DFT results

At the r2SCAN meta-GGA level, Li6Zr2O7 [C2/c, #15] shows a net magnetic moment of 0.00 μB per formula unit.

According to r2SCAN meta-GGA, Y2Fe2B2C [C2/m, #12] has a net moment per formula unit of 0.00 μB.

At the HSE06 hybrid DFT level, Ag2MoBr6 [R-3] shows a net moment per formula unit of 2.00 μB.

According to r2SCAN+rVV10, Li2ZnSe2 [P4_2/nmc, #137] has a total magnetic moment of 0.00 μB/formula unit.

At the r2SCAN meta-GGA level, CdPbSb2P12 [Pnma, #62] shows a total magnetic moment of 0.00 μB/formula unit.

According to PBE+U, Lu3Gd2Si3 [P6_3/mcm, #193] (remark: another spin order may be lower) has a magnetic moment per formula unit of 14.87 μB.

According to r2SCAN+rVV10, Na2LiI3Br2 [C2/m, #12] has a net magnetic moment of 0.00 μB per formula unit.

According to r2SCAN+U, Sc2NpPuO8 [Cmmm, #65] has a magnetic moment of 5.00 μB/formula unit.

At the r2SCAN meta-GGA level, La4MnO7 [P6_3mc, #186] shows a magnetic moment per formula unit of 0.00 μB.

At the r2SCAN+rVV10 level, B2AsP [P-4m2, #115] shows a net magnetic moment per f.u. of 0.00 μ_B.

According to r2SCAN meta-GGA, La12Ni6O25 [C222, #21] (remark: the magnetic order is undecided) has a magnetic moment of 3.4 μB per formula unit.

According to r2SCAN+rVV10, vimsite (CaH4B2O6) has a total magnetic moment of 0.00 μB/formula unit.